Computed values

When tetragonal TaCuGa2 intermetallic (space group P4/mmm) is calculated with DFT-r2SCAN, the elastic Debye temperature θ_D is 375.3 K.
When TiNiGe (space group P-6m2) (on the lattice of TiIrGe) is calculated with DFT-PBEsol, the elastic Debye temperature θ_D is 407.0 K.
We ran DFT-PBEsol on orthorhombic lead magnesium sulfide (Pb3MgS4) (space group Cmmm) and found that its elastic Debye temperature θ_D is 255.3 K.
We ran DFT-r2SCAN on monoclinic Ni2AuAgSn4 intermetallic (space group P2/m) and found that its elastic Debye temperature θ_D is 248.0 K.
When monoclinic Ca4 Ge3 Si1 (space group Cm) (lattice fixed to that of Sr4SiGe3) is calculated with DFT-r2SCAN, the elastic Debye temperature θ_D is 304.3 K.
When triclinic As1 Ba2 P7 (space group P1) is calculated with DFT-PBEsol, the elastic Debye temperature θ_D is 200.1 K.
We ran DFT-r2SCAN on triclinic zinc lead mercury sulfide (Zn3PbHg2S6) (space group P1) (lattice fixed to that of Zn3CdHg2S6) and found that its elastic Debye temperature θ_D is 162.6 K.
When orthorhombic Ge2 Pb1 Si1 (space group Pmm2) is calculated with DFT-HSE06, the elastic Debye temperature θ_D is 287.6 K.